Simulation summary

| Compound | Symmetry | System | Functional | Lowest optical phonon at the zone centre (negative if imaginary) [cm⁻¹] |
|---|---|---|---|---|
| Al2 Ir3 Mn3 Ta3 Tl1 | Imm2 | -2.25% biaxial strain in (001), no Poisson relaxation | PBEsol | 95.07 |